Calculated properties

Task: estimate the DFT (r2SCAN) result for RhIrPt₂ in Pmm2.
Answer: average net Bader charge per Rh atom 0.20 e, average net Bader charge per Ir atom 0.05 e and average net Bader charge per Pt atom -0.13 e

Q: What does DFT (r2SCAN) give for FrBi(SO4)2 in R-3?
A: The average net Bader charge per Fr atom is 0.95 e, the average net Bader charge per Bi atom is 2.21 e, the average net Bader charge per S atom is 4.06 e and the average net Bader charge per O atom is -1.41 e.

Q: What does DFT (r2SCAN) give for Ca₃TaAs₃O in Pnma?
A: The average net Bader charge per Ca atom is 1.49 e, the average net Bader charge per Ta atom is 1.74 e, the average net Bader charge per As atom is -1.62 e and the average net Bader charge per O atom is -1.35 e.

Q: What does r2SCAN+U give for ZnMnSiO₄ in Cmcm?
A: The average net Bader charge per Zn atom is 1.33 e, the average net Bader charge per Mn atom is 1.58 e, the average net Bader charge per Si atom is 3.30 e and the average net Bader charge per O atom is -1.55 e.